Calculated properties

Zr2Ti3Ge4 (P2_1/c) was studied in DFT-r2SCAN, where its cell volume V equals 307.0 Å³, its number of formula units Z equals 2 and its volume per atom equals 17.06 Å³.

Y2TeI2 (R-3m) was studied in r2SCAN+rVV10, where its volume of the unit cell (hexagonal axes) equals 512.2 Å³ and its number of formula units Z equals 3.

TaNbW2 (C2/c) was studied in optB88-vdW, where its volume of the conventional unit cell (16 atoms) equals 271.1 Å³.

Within DFT-r2SCAN, ThCu4Au (F-43m) is found to have a unit cell volume (24 atoms) of 374.9 Å³.

Within DFT-PBEsol, MoCo3 (Pm-3m) is found to have a unit cell volume (Z = 1) of 44.65 Å³.

Within GFN1-xTB (tight binding), hcp Rh is found to have a conventional cell volume (2 atoms) of 28.80 Å³ and a volume per atom of 14.40 Å³.

Within LAK, BaPd2P2 (P4/mmm) is found to have a unit cell volume (5 atoms) of 111.1 Å³.

LuBO3 (P6322) was studied in DFT-r2SCAN, where its unit cell volume (Z = 2) equals 113.7 Å³.